First-principles data

r²SCAN with HSE06 band edges run on CuPN2 (space group I-42d), interstitial H (remark: further charges may be stable) finished: no-phonon line energy for hole trapping by the defect in charge state -1 = 2.17 eV, relaxation energy for hole capture in charge state -1 = 0.76 eV, peak emission energy Eem for hole capture at charge -1 (if radiative) = 1.40 eV
DFT (r2SCAN) run on Rh3Hf2Y (space group P4/mmm) finished: N(E) within ~0.2 eV of EF = 0.730 states/eV per atom, direction-averaged Drude plasma frequency = 4.483 eV, ab-plane unscreened plasma frequency = 4.791 eV, Drude plasma frequency for light polarized along c = 3.792 eV, direction-averaged ρλ = 11.66 10⁻¹⁶ Ω m², in-plane ρ0 × λ (⊥ c) = 10.57 10⁻¹⁶ Ω m²
r²SCAN+rVV10 with HSE06 band edges run on SrBi2O4 (space group C2/m), Ni on Bi's site, site 4i at 0.42 0 0.73 (remark: further charges may be stable) finished: E(+/0) - E_VBM = 0.77 eV, E_CBM - E(+/0) = 2.96 eV, E(0/−) - E_VBM = 2.05 eV, E_CBM - E(0/−) = 1.68 eV, E(−/2−) - E_VBM = 3.45 eV
HSEsol run on Ge5Si3Se8S8 (space group P222) finished: theoretical band gap = 2.45 eV
hybrid DFT (HSE06) run on amorphous Zr2Al2O7, Al vacancy, mean over sites (remark: this method failed its lab check; a learned potential made the glass) finished: E(−/2−) - E_VBM = 2.09 eV, E_CBM - E(−/2−) = 3.19 eV, E(2−/3−) - E_VBM = 1.78 eV, E_CBM - E(2−/3−) = 3.50 eV, E(−/3−) - E_VBM = 1.93 eV, E_CBM - E(−/3−) = 3.34 eV
r²SCAN+rVV10 with HSE06 band edges run on MoZnTeO6 (space group P2_12_12), O(i) center finished: no-phonon line energy for electron trapping by the defect in charge state -1 = 2.19 eV, structural relaxation energy after a defect of charge -1 captures an electron = 1.68 eV, average phonon energy for electron capture in charge state -1 = 50 meV, lower-bound Huang-Rhys factor for capture of an electron by the defect with charge -1 = 33.6, classical electron capture barrier for charge state -1 = 0.04 eV
DFT (r2SCAN) run on Pd3Rb2S4 (space group Fddd), absolute temperature 300 K finished: κ-weighted median phonon group velocity for transport along the least conductive direction = 1.1 km/s, median heat-carrier lifetime in the least thermally conductive direction = 13 ps
DFT (r2SCAN) run on CsVO9S2 (space group P2_1/c) finished: number of electrons in occupied 5p states per Cs atom = 6.0, occupied Cs 5p band center relative to the valence band maximum = -5.20 eV, number of electrons in occupied 3d states per V atom = 2.9, occupied V 3d band center relative to the valence band maximum = -3.67 eV, number of electrons in occupied 3p states per S atom = 1.2, occupied S 3p band center relative to the valence band maximum = -5.99 eV
r²SCAN+rVV10 run on In6NP4As (space group R3), (0001) in-plane biaxial strain of -2% finished: atomic volume = 23.1 A^3/atom
DFT (r2SCAN) run on Ni2ScCeGe2 (space group P-3m1) finished: total magnetic moment per atom = 0.00 μB/atom
DFT (r2SCAN) run on Co3Fe5 (space group P4/mmm) finished: resistivity × MFP, worst axis = 13.5 ×10⁻¹⁶ Ω m², spin polarisation of the current = 91 %
DFT (r2SCAN) run on Sr5InAl2 (space group I4/mcm) finished: resistivity × MFP, worst axis = 53.1 ×10⁻¹⁶ Ω m², spin polarisation of the current = 27 %
r²SCAN+U run on InMnBiO6 (space group P-31c) finished: K0 = 165 GPa
hybrid DFT (HSE06) run on B2 barium monoselenide, (211) slab, terminated by a half-occupied layer of BaSe, with BaSe beneath, from the bulk band edges finished: surface ionization energy = 4.28 eV; vs experiment: BaSe (cubic, Fm-3m): surface ionisation energy 4.7 eV (298 K, photoelectric threshold)
r²SCAN+rVV10 run on ScPmSiO5 (space group C2/c) finished: D_calc = 4.84 g/cm³, E_hull (compound itself excluded from the hull) = 18 meV per atom
DFT-PBEsol run on BeLiN (space group P6_3/mmc) finished: lowest optical phonon frequency at Γ (imaginary shown as negative) = 206.6 1/cm
DFT (r2SCAN) run on Y4C2TeS (space group P-6m2) (remark: metallic, and in good metals electrons carry most of the heat) finished: ratio of bulk modulus to shear modulus = 1.51, longitudinal sound velocity = 5.91 km/s, sound velocity vT (shear mode) = 3.50 km/s, mean sound velocity vm = 3.88 km/s, Debye temperature = 420 K, κL,min = 0.95 W/(m·K)
hybrid DFT (HSE06) run on CrAlLa2O6 (space group C2/m) finished: optical permittivity ε_opt = 4.52, optical refractive index = 2.13, birefringence δ = 0.034, reflectance in the transparent region below the gap = 0.130, clamped-ion polarisability = 14.6 Å³ per formula unit
r²SCAN+rVV10 run on Bi2BaAs2 (space group R-3m) finished: DOS at EF with SOC = 0.32 per eV per atom
DFT (r2SCAN) run on MoPt2-type Pt2V (space group Immm), Vac(V)^{×} center, in the vanadium-rich limit finished: unrelaxed defect formation energy = 3.41 eV, net magnetic moment change Δμ = 0.7 μB
DFT (r2SCAN) run on YMg5Rh6 (space group Cmmm) finished: mean Y Bader volume = 13.1 Å³, mean Mg Bader volume = 5.3 Å³, mean Rh Bader volume = 24.6 Å³
hybrid DFT (HSE06) run on Sb4Se3S3 (space group Pmc2_1), (011) slab, S-terminated, with Se beneath, from the bulk band edges finished: surface ionization energy = 6.09 eV
DFT (r2SCAN) run on Zn5Zr3 (space group Amm2) finished: unscreened plasma frequency = 3.21 eV, √⟨v_F²⟩ = 3.74 ×10⁵ m/s, product of resistivity and mean free path = 19.4 ×10⁻¹⁶ Ω m², min. plasma freq. = 2.89 eV, ωp,max = 3.64 eV, resistivity–mean free path product along the best axis = 15.1 ×10⁻¹⁶ Ω m²
hybrid DFT (HSE06) run on W2Tl3Cl9 (space group P6_3/mmc) finished: theoretical band gap = 2.79 eV
DFT (r2SCAN) run on Lu6Ge4O17 (space group P2/c) finished: optical permittivity ε_opt = 3.44, ε_ionic = 6.92, optical refractive index = 1.86, birefringence δ = 0.013, reflectance in the transparent region below the gap = 0.090, clamped-ion polarisability = 39.2 Å³ per formula unit
DFT (r2SCAN) run on MoP2 (space group Cmc21), Br substituting for P (4-fold site), 1 in 24 finished: N(E) within ~0.4 eV of EF = 0.202 states/eV per atom
DFT (r2SCAN) run on Sn2TiZrSe2 (space group P4mm) finished: K0 = 98 GPa
r²SCAN+U run on FeSb2O4 (space group P42/mbc) finished: hull distance = 0.0 meV per atom, D_calc = 5.40 g/cm³, formation enthalpy with spin-orbit coupling = -1.505 eV atom⁻¹; vs experiment: density 5.53 g/cm³ (schafarzikite, single crystal)
DFT (r2SCAN) run on Ca5Mg2 (space group R-3m) finished: PDOS(EF) of calcium 3d orbitals per eV per atom of Ca = 0.79
DFT (r2SCAN) run on NiCo2 (space group Cmcm) finished: PDOS(EF) of cobalt 3d orbitals per eV per atom of Co = 0.56, PDOS(EF) of nickel 3d orbitals per eV per atom of Ni = 0.62
DFT-PBEsol run on Cu2ThK2S4 (space group C2/m) (remark: doubtful) finished: total (electronic + ionic) dielectric constant = 11.6
DFT (r2SCAN) run on V3BC2 (space group C2/m) finished: atomic volume = 9.3 A^3/atom